Computed values

Formula, Space group, System, Method, Remark, Result
ScZr2, Cmcm, -, r2SCAN, -, r.m.s. band velocity at the Fermi level 0.33 ×10⁶ m/s; Allen–Dynes logarithmically averaged phonon energy 16 meV; λ-weighted rms phonon frequency √⟨ω²⟩ 18 meV; λ⟨(ħω)²⟩ 140 meV²; phonon energy at which the cumulative electron-phonon coupling λ(ω) reaches half its total 17 meV; energy of the highest-frequency phonon mode 28 meV
LiIn2SbTe2, I-4m2, +1.5% biaxial strain in the (110) plane, RS-DDH, -, theoretical band-gap energy 1.0 eV
calcium hafnium sulfide CaHf4S8, R-3m, "(0001) surface, outermost layer 4 S, subsurface 4 Hf", r2SCAN, -, vacuum work function 5.0 eV
PbB2O3F2, P31m, -, r2SCAN, -, ν of the strongest IR band 939 cm⁻¹; highest infrared intensity among the vibrational modes 2474 km/mol; total infrared intensity 6676 km/mol; highest longitudinal-optic (LO) polar mode frequency 1143 cm⁻¹
barium palladium oxide BaPdO3, P63/mmc, -, PBEsol, -, volume per atom 14 Å3/atom
barium silver scandium telluride BaAgScTe3, Cmcm, -, r2SCAN+rVV10 shifted to the HSE06 gap, -, "theoretical absorption onset energy minus bandgap 0.37 eV; direct absorption edge (α = 10 μm⁻¹) 2.25 eV; α_direct at λ = 589 nm 5.2 per μm; ideal solar cell efficiency η (thickness L = 0.5 μm, direct absorption) 20.6 %"
lanthanum niobium oxide La3NbO7, Cmcm, free holes, HSE06 with spin–orbit coupling, -, (S²σ/τ)_max at room temperature 7.8 ×10¹⁰ W/(m K² s); (S²σ/τ)_max at T = 600 K 16 ×10¹⁰ W/(m K² s); (S²σ/τ)_max at T = 900 K 20 ×10¹⁰ W/(m K² s)
rhombohedral perovskite CsGeCl3, -, "(10-10) surface, outermost layer 2 Cl, subsurface CsGe, from the bulk band edges", HSE06, -, VBM depth below vacuum 5.2 eV
CrSbS3, Pnma, -, r2SCAN+rVV10, -, C44 27.9 GPa; C55 31.6 GPa; C66 50.3 GPa
Sc-Mg-Pt-Cu compound Sc4MgPtCu2, R-3m, -, r2SCAN, -, interband imaginary permittivity ε″ at 0.5 eV 73; interband imaginary permittivity ε″ at 0.75 eV 42; interband imaginary permittivity ε″ at 1 eV 26; interband imaginary permittivity ε″ at 1.25 eV 20; interband imaginary permittivity ε″ at 1.5 eV 16; interband imaginary permittivity ε″ at 2 eV 13
Nb-Mn compound Nb5Mn3, P4/mmm, "(100) surface, outermost layer Nb2Mn2, subsurface Nb3Mn", r2SCAN, -, vacuum work function 3.8 eV
ordered Hf0.5Zr0.5Au3, Pmm2, -, r2SCAN, -, reflection dip wavelength λ_dip 410 nm; reflectivity at the dip 39 %
Ru2CaS4O2, C2, -, SOGGA, -, average DOS within approximately ±0.4 eV of the Fermi level 0.634 states/eV per atom
SnSc4GeC2, P-6m2, -, r2SCAN, -, C11 209 GPa; C12 63.9 GPa; C13 43.2 GPa; C33 224 GPa; C44 67.4 GPa
amorphous MgAl2O4, -, W on Al's site, HSE06, this method missed its lab check; a learned potential made the glass; only 3 of 6 sites gave a value; often inside a band, "std. dev. over sites, vertical level vs. VBM, 0 → -1 0.28 eV"
cobalt palladium arsenide CoPdAs, P-62m, -, PBEsol+DMFT at 600 K with a fixed double counting, -, magnetic-ion contribution to the states at the poorer edge of the DMFT gap (0 if there is no gap or a wide band sets it) 0.00 %